Simulation summary

With r2SCAN+rVV10, we obtain for Li2Ca5Hf10N16 in R-3m a magnetic moment of 0.00 μB/formula unit. With r²SCAN, we obtain for CaSc3(BO3)4 in R32 a magnetic moment of 1.0 μB/formula unit. With r²SCAN, we obtain for NaHgP in P63/mmc a total spin moment per formula unit of 0.00 μB. With HSE06, we obtain for PbLaO2Br in Cmcm a total spin moment per formula unit of 0.00 μB. With r²SCAN, we obtain for MgCoAl5 in P4/mmm a total magnetic moment per formula unit of 0.00 μB. With BEEF-vdW, we obtain for LuCuGa3 in I4mm a magnetic moment per formula unit of 0.00 μB. Calculations on CoPd3 in I4/mmm with r²SCAN yield a magnetic moment of 2.94 μB/formula unit. Calculations on CrAl3 in I4/mmm with LDA (remark: not the ground state) yield a total magnetic moment of 1.73 μB/formula unit. With r²SCAN, we obtain for Zn6GeO8 in P-42m a magnetic moment of 0.00 μB per formula unit. Calculations on MgHg3In2 in P-6m2 with r²SCAN yield a net magnetic moment of 0.00 μB per formula unit. With r²SCAN, we obtain for RbVTeO6 in P21 a net moment per formula unit of 0.00 μB. Calculations on CsMgP in P4/nmm with r2SCAN+rVV10 yield a magnetic moment of 0.00 μB/formula unit. With r2SCAN+rVV10, we obtain for NbOBr3 in P-421m a total magnetic moment of 0.00 μB/formula unit. With PBEsol, we obtain for Ta2VMoO6 in R3 (remark: another spin order may be lower) a total spin moment per formula unit of 2.56 μB. Calculations on SnGeO4 in Cmmm with r²SCAN yield a magnetic moment per formula unit of 0.00 μB. With LDA, we obtain for K2ZnSiO4 in I-4 a net magnetisation of 0.00 μB per formula unit. Calculations on Cs2RuBr6 in Fm-3m with r2SCAN+rVV10 yield a total magnetic moment per formula unit of 0.00 μB. Calculations on Ni7Ge in Fm-3m with r²SCAN yield a net magnetisation of 3.79 μB per formula unit. Calculations on ZnCrRhO4 in P4122 with r2SCAN+U yield a magnetic moment per formula unit of 0.00 μB. With r2SCAN+U, we obtain for K4Cu2O3 in P-1 a net magnetisation of 0.00 μB per formula unit. With PBEsol, we obtain for CrRu3Zn2 in P4/mmm (remark: doubtful; another spin order may be lower) a magnetic moment of 0.63 μB per formula unit. With PBEsol, we obtain for Cr5C4N in Amm2 a total magnetic moment of 0.00 μB per formula unit. With LAK, we obtain for HfMo2VO8 in P-4m2 (remark: another spin order may be lower) a magnetic moment of 1.75 μB per formula unit. Calculations on Tl2Bi2MgTe5 in P3m1 with r²SCAN yield a total spin moment of 0.00 μB per formula unit.